Computed values

DyTbK2Te4 (P2/m) by r²SCAN+rVV10 → conventional cell volume 279.1 Å³, number of formula units Z 1
LuLiTe2 (R-3m) by HSE → conventional cell volume (hexagonal axes) 332.7 Å³, number of atoms in the cell 12, volume per atom 27.73 Å³
Ga2Hg2Sr (I4/mmm) by MACE-MPA-0 (machine-learned potential) → conventional cell volume 252.9 Å³, number of formula units Z 2
CSiO4 (C2221) by DFT-LDA → conventional cell volume (24 atoms) 230.0 Å³
Pd4S5F3 (Imm2) by GGA-PBE → conventional cell volume (Z = 2) 479.8 Å³
ScAl5As5Se (P1) by MACE-MPA-0 (machine-learned potential) → conventional cell volume (Z = 1) 228.0 Å³, volume per atom 19.00 Å³
rock-salt HgSe (Fm-3m) by r²SCAN+SOC → conventional cell volume (Z = 4) 187.4 Å³, volume per atom 23.43 Å³
BeAl2S4 (I-4) by HSE → conventional cell volume (14 atoms) 267.8 Å³
Al16Re16Si15As (P4mm) by r²SCAN → conventional cell volume (Z = 1) 649.0 Å³
GaNaSSe (P3m1) by PBE+D3(BJ) → conventional cell volume (Z = 2) 203.1 Å³, volume per atom 25.39 Å³
MoCl3 (R-3c) by GGA-PBEsol → conventional cell volume (hexagonal axes) 511.4 Å³, number of atoms in the cell 24
KNbB2O6 (R-3) by r²SCAN+rVV10 → conventional cell volume (hexagonal axes, 30 atoms) 366.3 Å³
CuNiZr4 (I422) by SevenNet-l3i5 (machine-learned potential) → conventional cell volume (Z = 2) 226.4 Å³
FeMn7 (Fm-3m) by r²SCAN → conventional cell volume 334.4 Å³, number of atoms in the cell 32, volume per atom 10.45 Å³
Sc7TaB24O48 (P1) by r²SCAN → conventional cell volume (Z = 1) 900.0 Å³, volume per atom 11.25 Å³
zircon-type ScPO4 (I41/amd) by vdW-DF-cx → conventional cell volume 251.5 Å³, number of formula units Z 4, volume per atom 10.48 Å³